Crystal; Symmetry; System; Theory; Result
Np2MnCs2S6; No. 12; -; r2SCAN+rVV10; "cesium 5p occupation number per atom 6.0; occupied Cs 5p band center relative to the valence band maximum -8.52 eV; manganese 3d occupation number per atom 5.3; occupied Mn 3d band center relative to the valence band maximum -2.56 eV; neptunium 6d occupation number per atom 2.3; neptunium 5f occupation number per atom 3.9"
UCrAgS4; No. 74; -; r2SCAN meta-GGA; current spin polarization 100 %
Zn3Mg2S5(1 0 0) slab; No. 44; 5.8 Å thick film; r2SCAN+D4; surface formation energy 0.7 J/m^2
SnIn3Ca2; No. 25; -; r2SCAN meta-GGA; "plasma frequency 5.39 eV; RMS Fermi velocity 8.08 ×10⁵ m/s; electrical resistivity times electron MFP 14.6 ×10⁻¹⁶ Ω m²; minimum unscreened plasma frequency 5.00 eV; plasma frequency along the direction where it is highest 5.94 eV; electrical resistivity times electron mean free path (ρ·λ) for transport along the best axis 12.9 ×10⁻¹⁶ Ω m²"